| compound | symmetry | method | result |
|---|---|---|---|
| Sr2SeH2 | I4/mmm, no. 139 | SCAN | unit-cell volume (Z = 2) 201.5 Å³ |
| CsCl-type FeAl | - | GGA-PBEsol | unit-cell volume (2 atoms) 23.05 Å³ |
| Pd2O3 | C2/m, no. 12 | r²SCAN | unit-cell volume (Z = 4) 226.6 Å³ |
| SrLa2Co3O9 | P-1, no. 2 | r²SCAN+U | unit-cell volume (Z = 2) 341.1 Å³ |
| InGaO3 | P6_3/mmc, no. 194 | LDA | unit-cell volume (10 atoms) 114.1 Å³ |
| rutile GeO2 | - | MACE-MPA-0 (machine-learned potential) | unit-cell volume 58.37 Å³; number of formula units Z 2 |
| Ga5AlP4As2 | P3m1 | HSE12+SOC | unit-cell volume 256.9 Å³; number of atoms in the cell 12 |
| Hf2N2Se | P6_3/mmc, no. 194 | GGA-PBEsol | unit-cell volume 146.4 Å³; number of formula units Z 2; volume per atom 14.64 Å³ |
| YWP3 | Cmcm, no. 63 | SCAN+rVV10 | unit-cell volume (20 atoms) 552.6 Å³ |
| Ba3CoFe2O9 | P6_3mc, no. 186 | r²SCAN | unit-cell volume (Z = 2) 375.9 Å³; volume per atom 12.53 Å³ |
| half-Heusler TiNiSb | - | HSE06+D3 | unit-cell volume 196.9 Å³; number of formula units Z 4 |
| NaScTiPbO6 | R3, no. 146 | r²SCAN | unit-cell volume (hexagonal axes, 30 atoms) 362.4 Å³; volume per atom 12.08 Å³ |
| Pb2O3 | P21/c | GGA-PBEsol | unit-cell volume 307.1 Å³; number of atoms in the cell 20 |
| Ge3HfO8 | C2/m, no. 12 | GGA-PBE | unit-cell volume 251.6 Å³; number of formula units Z 2 |
| Nb2CSi | Pmn2_1, no. 31 | MS1 | unit-cell volume 113.2 Å³; number of formula units Z 2; volume per atom 14.15 Å³ |
| ZnSnP14 | Pnma, no. 62 | HSE06 | unit-cell volume (Z = 4) 1363 Å³; volume per atom 21.29 Å³ |